First-principles data

1. AlGaZn2La (space group Imm2): r2SCAN meta-GGA lowest optical phonon frequency at Γ (imaginary shown as negative) 86.01 cm⁻¹
2. CrLi2Si4O10 (space group P-1): r2SCAN+U+rVV10 crystallographic density D_x 2.62 g/cm3, energy above the convex hull of competing phases 61 meV per atom
3. Rb2TlTiI6 (space group P-1): r2SCAN+U+rVV10 shortest Ti–I bond length 2.79 angstrom, shortest Tl–I bond length 3.36 angstrom, shortest Rb–I bond length 3.68 angstrom
4. In3Ga2As2Bi3 (space group R3m): GAM lowest optical phonon frequency at Γ (imaginary shown as negative) 18.76 cm⁻¹
5. RuCa2O4(010) (space group Pbca), O-terminated, with Ca beneath, from the bulk band edges: HSE06 hybrid DFT surface electron affinity 3.14 eV
6. ErZn2 (space group Imma): r2SCAN meta-GGA electric field gradient (EFG) V_zz at zinc nuclei 5.20 ×10²¹ V/m², electric field gradient asymmetry η at the zinc nucleus 0.02, abs(C_Q) for Zn 15.3 MHz, highest Zn NQR frequency 4.60 MHz
7. Ga3PdRhSc3Ge (space group P-6): r2SCAN meta-GGA volume 17.3 A^3/atom
8. Ni9IrZn2 (space group P4/mmm): r2SCAN+SOC magnetic anisotropy energy (MAE) 0.59 meV per magnetic atom, magnetic hardness parameter 6.21, BH_max limit 46 kJ/m³, spin contribution to the magnetization 0.48 T
9. Mn3CrSc2 (space group C2): r2SCAN meta-GGA magnetic moment per atom 0.00 Bohr magnetons per atom
10. NbZr6Hf (space group Amm2): r2SCAN meta-GGA ρ × λ (worst axis) 29.6 ×10⁻¹⁶ Ω m²
11. MoAs2 (space group P63/mmc): DFT (PBEsol) ΔE_f -0.16 eV atom⁻¹
12. Gd2B5 (space group P21/c): r2SCAN meta-GGA magnetic moment per atom 0.00 Bohr magnetons per atom
13. CoCa6N5 (space group P63/mcm): r2SCAN and HSE06 high-frequency dielectric constant 5.14, ionic dielectric constant ε_ion 8.16, optical index n 2.27, Δn 0.218, normal-incidence reflectance below the band gap 0.150, electronic contribution to the polarizability 28.1 Å³ per formula unit
14. Zn2Ni4La3 (space group C2/m): r2SCAN meta-GGA elastic tensor component C46 4.4 GPa
15. Ru2Si (space group Pnma): r2SCAN meta-GGA Drude plasma frequency 3.6 eV, RMS Fermi speed 0.31 ×10⁶ m/s, DOS at E_F summed over both spin channels 0.70 per eV per atom, dimensionless electron–phonon coupling (EPC) strength λ 0.45, transport electron-phonon coupling constant 0.46, energy below which phonons contribute 50% of the transport coupling constant λ_tr 20 meV
16. C8H12Cl2O4 (space group P21/c): r2SCAN+rVV10 shifted to the HSE06 gap principal index of refraction at λ = 589 nm with vibration direction 36° from c 1.56, index of refraction along b at a wavelength of 589 nm 1.58, real part of the refractive index at 589 nm with the electric field 47° off the a axis 1.67